Calculated properties

monoclinic Ru2TiP3 (P21/c)
functional: r2SCAN+rVV10
cell volume V: 333.4 Å³
number of formula units Z: 4